Computed values

PtTe/GaN (0001) was studied in r²SCAN, where its interface energy E_int equals 0.86 J m-2.
Within r²SCAN, Tl/Ga2AsSb (110) is found to have an interface energy E_int of 0.49 J m-2.
Within r²SCAN, Lu/Si (111) is found to have an interface energy E_int of -1.78 J m-2.
Within r²SCAN, YRh5/ZnSe (001) is found to have an interface energy E_int of -0.59 J m-2.
Yb3Ge5/diamond (001) was studied in r²SCAN, where its interface energy E_int equals 4.30 J m-2.
Within r²SCAN, NiSi/AlN (000-1) is found to have an interface energy E_int of 2.04 J m-2.
Within r²SCAN, V2C/4H-SiC (0001) is found to have an interface energy E_int of 2.66 J m-2.
Within r²SCAN, RuB2 on CdS(0001) is found to have an interface energy E_int of 1.50 J m-2.
Rh2Sb/InP (001) was studied in r²SCAN, where its interface energy E_int equals 0.26 J m-2.
MoRh3/ZnO (0001) was studied in r²SCAN, where its interface energy E_int equals 1.94 J m-2.
Within r²SCAN, Hf2Au/Si (111) is found to have an interface energy E_int of -0.33 J m-2.
Within r²SCAN, TiNiGa on GaAs(110) is found to have an interface energy E_int of 0.84 J m-2.
Within r²SCAN, AuGa/Ge (001) is found to have an interface energy E_int of 0.68 J m-2.
Within r²SCAN, CoAl/diamond (001) is found to have an interface energy E_int of 4.43 J m-2.
Mg/AlGaN2 (000-1) was studied in r²SCAN, where its interface energy E_int equals -0.17 J m-2.
Within r²SCAN, YIn on In2AsP(001) is found to have an interface energy E_int of -1.15 J m-2.
Within r²SCAN, ZrB12/SiGe (001) is found to have an interface energy E_int of 1.31 J m-2.
Ca/Ge (001) was studied in r²SCAN, where its interface energy E_int equals -2.13 J m-2.
TiAl on AlN(000-1) was studied in r²SCAN, where its interface energy E_int equals 1.67 J m-2.
Within r²SCAN, Zr5Pb3/3C-SiC (110) is found to have an interface energy E_int of 1.39 J m-2.
Ti3Ga/c-BN (001) was studied in r²SCAN, where its interface energy E_int equals 1.36 J m-2.
Within r²SCAN, PtCoO2 on GaN(000-1) is found to have an interface energy E_int of -1.26 J m-2.
Ba on GaAs(110) was studied in r²SCAN, where its interface energy E_int equals -2.13 J m-2.
Within r²SCAN, LaGe/Ge (001) is found to have an interface energy E_int of 0.294 J m-2.
Sc5Si3 on Si(001) was studied in r²SCAN, where its interface energy E_int equals 0.861 J m-2.
Within r²SCAN, Cd/In2AsP (001) is found to have an interface energy E_int of 0.47 J m-2.
Within r²SCAN, Nb3Te/diamond (001) is found to have an interface energy E_int of 3.74 J m-2.
ScPd2Ga/Ga2AsSb (001) was studied in r²SCAN, where its interface energy E_int equals 0.64 J m-2.
Tb on CdSe(0001) was studied in r²SCAN, where its interface energy E_int equals -3.08 J m-2.
Within r²SCAN, Nb5Te4/CdZnTe2 (110) is found to have an interface energy E_int of 0.38 J m-2.
V3Rh/AlGaSb2 (110) was studied in r²SCAN, where its interface energy E_int equals 0.51 J m-2.
Zr3Cu4Si2/AlP (110) was studied in r²SCAN, where its interface energy E_int equals 0.75 J m-2.